DFT results

compound, symmetry, method, remark, result
La3Au3SbAs2H3, R3, r2SCAN, -, "conventional cell volume (hexagonal axes, 36 atoms) 705.3 Å³"
FK, Fm-3m, vdW-DF2, -, conventional cell volume (8 atoms) 156.9 Å³; volume per atom 19.61 Å³
Na2GeN2, I4/mmm, PBEsol, -, conventional cell volume (Z = 2) 161.8 Å³
AlAs₃GaY, C222₁, HSE06, -, conventional cell volume 632.5 Å³; number of formula units Z 4
AgCsO₃Ti, C2/c, r2SCAN, -, conventional cell volume 452.6 Å³; number of formula units Z 4
Hf₂HgTi, P4/mmm, MACE-MPA-0 (machine-learned potential), -, conventional cell volume (4 atoms) 82.42 Å³; volume per atom 20.60 Å³
Al2SeF4, C2/m, r2SCAN+rVV10, -, conventional cell volume (112 atoms) 1673 Å³
Cu₄PdZr₃, Im-3m, PET-OMat-S (machine-learned potential), -, conventional cell volume 262.3 Å³; number of formula units Z 2; volume per atom 16.39 Å³
F₆KNa₂Sc, Fm-3m, PBEsol, -, conventional cell volume 694.2 Å³; number of formula units Z 4
F₆RhTl₂, I4/mmm, r2SCAN, -, conventional cell volume (Z = 2) 310.3 Å³; volume per atom 17.24 Å³
zincblende GeSi, -, PBE, -, conventional cell volume 176.8 Å³; number of atoms in the cell 8
CrB-type ScSi, -, PET-OMat-S (machine-learned potential), -, conventional cell volume 145.3 Å³; number of formula units Z 4
La4Au3Ag, Pmm2, HSE06, -, conventional cell volume (Z = 1) 225.4 Å³
C₅Ge₄W, R3m, r2SCAN, -, "conventional cell volume (hexagonal axes, Z = 3) 364.9 Å³"
GaPTe₂, R-3m, AM05, -, conventional cell volume (hexagonal axes) 283.9 Å³; number of atoms in the cell 12; volume per atom 23.66 Å³
HgO₂Pb, R-3m, LDA, -, "conventional cell volume (hexagonal axes, 12 atoms) 234.0 Å³"
N₂NiSi₄Sr₂Zn₃, C222, HSE06, -, conventional cell volume (24 atoms) 393.5 Å³
CdMg₂O₆Zn₃, P31m, PBE, -, conventional cell volume (Z = 1) 155.1 Å³; volume per atom 12.93 Å³
CsGeSb₃Sn₂, Pnma, HSE06, -, conventional cell volume 1037 Å³; number of formula units Z 4
As₃PY₄, Pm-3m, PBEsol, doubtful, conventional cell volume (8 atoms) 186.5 Å³
Pb₅S₃Se₃Sn, P4/mmm, SOGGA, -, conventional cell volume (Z = 1) 315.6 Å³; volume per atom 26.30 Å³
Mn₂ReTa₄W, Pmm2, HSE06, -, conventional cell volume (Z = 1) 123.0 Å³
Ag₅CuLa₂Sr, Amm2, PET-OMAD-S (machine-learned potential), doubtful: it relaxed to a cell whose proportions differ from the given one's by over 8%, conventional cell volume (Z = 2) 418.1 Å³
YZnPO, R-3m, PBEsol, -, "conventional cell volume (hexagonal axes, 24 atoms) 384.7 Å³"